Calculated properties

* β-AlxIn1−xGaO3 (x = 0.75)–β-(AlxGa1−x)2O3 (x = 0.375) heterointerface, coherently strained to (010)-oriented β-Ga2O3: a dielectric-dependent hybrid + spin-orbit coupling (remark: this method failed a lab check: barrier for holes) valence-band offset (first layer minus the second layer) -0.001 eV
* AlB2-type YSi2(10-10)/fluorite CaF2(111): r2SCAN+rVV10 (remark: this method failed a lab check: work of separation) ideal work of separation (W_sep) 0.35 J/m2
* Sr2CoRuO6 (space group C2/m): r2SCAN+U bulk modulus K 164 GPa
* Al7BN8 (space group Cm), interstitial As: HSE06 (1+/0) donor level above the valence band 2.77 eV, (1+/0) donor level below the conduction band 2.29 eV, (0/1−) acceptor level above the valence band 3.11 eV, (0/1−) acceptor level below the conduction band 1.95 eV, (1−/2−) double acceptor level above the valence band 4.32 eV, (1−/2−) double acceptor level below the conduction band 0.74 eV
* LaZrNi2 (space group P4/mmm): r2SCAN minimum Zr–Ni interatomic distance 2.68 Å, minimum La–Ni interatomic distance 3.19 Å
* VMnRuSi (space group F-43m): HSE06 computed minimum direct energy gap 0.64 eV, computed band-gap energy (incl. SOC) 0.23 eV, computed Eg^dir (with SOC) 0.63 eV
* Ti2VC3 (space group P-3m1): mBEEF formation energy per atom -0.8 eV/atom
* ordered CsHg0.75Zn0.25In0.5Ga0.5Te3 (space group C2/c), (110) facet: r2SCAN γ_surf 0.2 J/m2